Simulation summary

## LaP (space group P63/mmc)
r2SCAN+rVV10 results
unit cell volume (Z = 2): 109.0 Å³
volume per atom: 27.26 Å³